formula  symmetry  method  plasma frequency [eV]  Fermi velocity v_F (rms) [×10⁵ m/s]  ρλ [×10⁻¹⁶ Ω m²]  lowest Drude plasma frequency [eV]  Drude plasma energy (maximum over directions) [eV]  resistivity scaling figure of merit ρλ for the best axis [×10⁻¹⁶ Ω m²]
LaPdSi3  P2/m  DFT-r2SCAN  3.51  5.74  24.9  2.32  4.10  19.2
Y3FeZn  C2/m  DFT-r2SCAN  2.20  2.50  27.9  1.89  2.61  21.8
Y8SiTe3S3  R-3m  r2SCAN+rVV10  2.22  3.58  39.7  1.55  2.48  32.3
CaNi4Ga2  P4_2/mnm  DFT-r2SCAN  4.19  4.10  12.0  3.19  5.69  6.64
Ba2Pd7  R-3m  DFT-r2SCAN  2.53  2.67  25.7  2.21  2.67  23.5
Sr2Pd6CuGe  C2/m  DFT-r2SCAN  3.71  5.70  21.0  3.36  4.08  17.1
Ca2GaBi4  I4/mmm  r2SCAN+rVV10  5.92  11.2  16.9  2.98  6.94  12.7
ZrCuIn2  P4/mmm  DFT-r2SCAN  4.59  6.74  17.0  4.46  4.85  15.1
La2Pt3Al4Ge  P-4m2  DFT-r2SCAN  3.93  4.74  16.5  1.96  4.61  12.2
Rh7PtGa4  P-1  DFT-r2SCAN  3.61  3.13  13.0  2.88  4.09  10.9
BaAg2Ga  P6_3/mmc  DFT-r2SCAN  4.94  6.99  16.3  1.93  5.89  11.8
LaSc2Ga6  P6/mmm  DFT-r2SCAN  3.98  5.36  17.5  3.56  4.18  16.6